Calculated properties

Q: What does r2SCAN+rVV10 give for AuCdORb2 (P21/m, monoclinic)?
A: The plasma frequency is 2.95 eV, the rms electron group velocity at EF is 6.86 ×10⁵ m/s, the ρ0λ product is 44.2 ×10⁻¹⁶ Ω m², the lowest Drude plasma frequency is 0.75 eV, the maximum plasma frequency is 4.99 eV and the ρ0λ along the best axis is 17.0 ×10⁻¹⁶ Ω m².

Q: What does r2SCAN+rVV10 give for In2Se (P-3m1)?
A: The plasma frequency is 5.08 eV, the rms electron group velocity at EF is 9.58 ×10⁵ m/s, the ρ0λ product is 19.0 ×10⁻¹⁶ Ω m², the lowest Drude plasma frequency is 4.78 eV, the maximum plasma frequency is 5.65 eV and the ρ0λ along the best axis is 15.3 ×10⁻¹⁶ Ω m².

Q: What does r2SCAN+rVV10 give for AuRbScTe3 (P21/m, monoclinic)?
A: The plasma frequency is 2.30 eV, the rms electron group velocity at EF is 4.79 ×10⁵ m/s, the ρ0λ product is 46.4 ×10⁻¹⁶ Ω m², the lowest Drude plasma frequency is 0.25 eV, the maximum plasma frequency is 3.02 eV and the ρ0λ along the best axis is 26.0 ×10⁻¹⁶ Ω m².

Q: What does r²SCAN give for Fe3Ni2Pt4 (C2/m, monoclinic)?
A: The plasma frequency is 4.85 eV, the rms electron group velocity at EF is 4.64 ×10⁵ m/s, the ρ0λ product is 13.6 ×10⁻¹⁶ Ω m², the lowest Drude plasma frequency is 4.68 eV, the maximum plasma frequency is 5.13 eV and the ρ0λ along the best axis is 12.0 ×10⁻¹⁶ Ω m².

Q: What does r²SCAN give for CuGeMn2Sn (Pmma, orthorhombic)?
A: The plasma frequency is 2.98 eV, the rms electron group velocity at EF is 3.70 ×10⁵ m/s, the ρ0λ product is 22.4 ×10⁻¹⁶ Ω m², the lowest Drude plasma frequency is 1.99 eV, the maximum plasma frequency is 3.65 eV and the ρ0λ along the best axis is 17.7 ×10⁻¹⁶ Ω m².

Task: estimate the r²SCAN result for C2CsK2O6 (C2/m, monoclinic).
Answer: plasma frequency 0.69 eV, rms electron group velocity at EF 0.69 ×10⁵ m/s, ρ0λ product 76.1 ×10⁻¹⁶ Ω m², lowest Drude plasma frequency 0.23 eV, maximum plasma frequency 1.08 eV and ρ0λ along the best axis 31.9 ×10⁻¹⁶ Ω m²

Task: estimate the r²SCAN result for IrSn2Ti6 (P-62m, hexagonal).
Answer: plasma frequency 2.52 eV, rms electron group velocity at EF 3.12 ×10⁵ m/s, ρ0λ product 28.2 ×10⁻¹⁶ Ω m², lowest Drude plasma frequency 1.12 eV, maximum plasma frequency 4.07 eV and ρ0λ along the best axis 12.0 ×10⁻¹⁶ Ω m²

Task: estimate the r²SCAN result for Cu2MgSrZn2 (P-3m1, trigonal).
Answer: plasma frequency 5.87 eV, rms electron group velocity at EF 8.04 ×10⁵ m/s, ρ0λ product 12.3 ×10⁻¹⁶ Ω m², lowest Drude plasma frequency 3.39 eV, maximum plasma frequency 6.78 eV and ρ0λ along the best axis 9.60 ×10⁻¹⁶ Ω m²

Q: What does r2SCAN+rVV10 give for As2La4P (Cmcm, orthorhombic)?
A: The plasma frequency is 2.09 eV, the rms electron group velocity at EF is 3.08 ×10⁵ m/s, the ρ0λ product is 37.0 ×10⁻¹⁶ Ω m², the lowest Drude plasma frequency is 1.09 eV, the maximum plasma frequency is 2.57 eV and the ρ0λ along the best axis is 25.2 ×10⁻¹⁶ Ω m².

Q: What does r²SCAN give for IrLa2P2Pd (P-6m2, hexagonal)?
A: The plasma frequency is 3.43 eV, the rms electron group velocity at EF is 5.30 ×10⁵ m/s, the ρ0λ product is 24.4 ×10⁻¹⁶ Ω m², the lowest Drude plasma frequency is 1.16 eV, the maximum plasma frequency is 4.12 eV and the ρ0λ along the best axis is 17.2 ×10⁻¹⁶ Ω m².

Task: estimate the r²SCAN result for HfTaSi2As2 (P4mm).
Answer: plasma frequency 3.79 eV, rms electron group velocity at EF 6.27 ×10⁵ m/s, ρ0λ product 23.1 ×10⁻¹⁶ Ω m², lowest Drude plasma frequency 2.05 eV, maximum plasma frequency 4.41 eV and ρ0λ along the best axis 17.4 ×10⁻¹⁶ Ω m²

Task: estimate the r²SCAN result for half-Heusler MgPdSb (F-43m, cubic).
Answer: plasma frequency 6.33 eV, rms electron group velocity at EF 8.91 ×10⁵ m/s and ρ0λ product 11.4 ×10⁻¹⁶ Ω m²